First-principles data

compound	space group	method	result
rock-salt CaTe	Fm-3m	WC	volume of the conventional unit cell 249.6 Å³; number of formula units Z 4
C2 Li2 Mn1 O8	P-1	r2SCAN+U	volume of the unit cell 129.9 Å³; number of formula units Z 1
B1 Hg1 O2	P-1	r2SCAN+rVV10	cell volume V (16 atoms) 225.9 Å³; volume per atom 14.12 Å³
BaLu2ZnO5	Pmmn	r2SCAN	volume of the conventional unit cell 241.6 Å³; number of atoms in the cell 18; volume per atom 13.42 Å³
Ag1 Au1 In1 Pd1	I-4m2	TM	conventional cell volume (8 atoms) 136.0 Å³
dehydroxylated pyrophyllite (Al2Si4O11)	P-1	r2SCAN+D3(BJ)	cell volume V 217.5 Å³; number of formula units Z 1
CrMoO6	P4/mmm	PBE	unit cell volume 102.9 Å³; number of atoms in the cell 8; volume per atom 12.86 Å³
Al1 Ga1 Ti2	Fm-3m	HSE06	conventional cell volume 251.1 Å³; number of formula units Z 4
Al1 Lu1 Sn1	P-6m2	PBEsol	cell volume 64.97 Å³; number of atoms in the cell 3; volume per atom 21.66 Å³
P2O5	P63/mmc	rev-vdW-DF2	volume of the unit cell 202.2 Å³; number of atoms in the cell 14
Pb1 Se3 Sn3 Te1	Amm2	PBEsol	cell volume (16 atoms) 451.2 Å³
Ga2 Pt9 Ta1	P-3m1	r2SCAN	cell volume V 182.2 Å³; number of atoms in the cell 12
ordered In0.75Ga0.25Se0.5S0.5	Cm	LDA	cell volume V 368.8 Å³; number of atoms in the cell 16
Ba1 Hf4 O12 Pb1 Sr2	I4/mmm	PBE	unit cell volume 574.0 Å³; number of atoms in the cell 40; volume per atom 14.35 Å³
Al1 Bi1 O4	Cmcm	HSE06	cell volume (Z = 4) 288.4 Å³
Co2 Ho1 Si2	I4/mmm	r2SCAN	unit cell volume (Z = 2) 142.5 Å³; volume per atom 14.25 Å³
parkerite-type Pd3Bi2Se2	-	PET-OMAD-S (machine-learned potential)	cell volume 595.0 Å³; number of formula units Z 4
Br1 I1 In2 S2	Pmm2	HSE06+D3(BJ)	unit cell volume 162.3 Å³; number of formula units Z 1; volume per atom 27.05 Å³
CdSnP2 chalcopyrite	-	r2SCAN	cell volume 408.3 Å³; number of formula units Z 4
pre-perovskite PbTiO3	-	MACE-MPA-0 (machine-learned potential)	volume of the unit cell (40 atoms) 616.4 Å³
Hg1 In2 Te4	I-4	LDA	cell volume 460.4 Å³; number of formula units Z 2
Al3 Ti5	I4/mcm	GAM	unit cell volume 528.0 Å³; number of formula units Z 4; volume per atom 16.50 Å³
Be2 F7 Fe1	Cmmm	r2SCAN+U	unit cell volume 693.6 Å³; number of formula units Z 4; volume per atom 17.34 Å³
Cr1 Nb1 Ru1 Se6	C2/m	r2SCAN+rVV10	unit cell volume 1516 Å³; number of atoms in the cell 72
PdGeS	P213	r2SCAN	cell volume V (12 atoms) 207.2 Å³; volume per atom 17.27 Å³
Cd5 S1 Se5 Zn1	R3	PET-MAD-S 1.6 (machine-learned potential)	cell volume V (hexagonal axes, 36 atoms) 976.5 Å³; volume per atom 27.12 Å³
Ag1 In4 La1 Mg1	P4/mmm	r2SCAN	conventional cell volume (7 atoms) 177.8 Å³; volume per atom 25.39 Å³
La4 Ni3	I-43d	PBEsol	volume of the unit cell 660.8 Å³; number of formula units Z 4
Sn3GeO8	I-42m	rigid-ion Morse (force field)	volume of the conventional unit cell (24 atoms) 269.6 Å³
SrZrO3	Imma	PBEsol	unit cell volume 274.9 Å³; number of atoms in the cell 20
Li1 Se2 Tl1	I-42d	PET-OMAD-S (machine-learned potential)	conventional cell volume 428.1 Å³; number of formula units Z 4
Ni6 O8 Pb1	I4/m	PBE+U	unit-cell volume (30 atoms) 422.4 Å³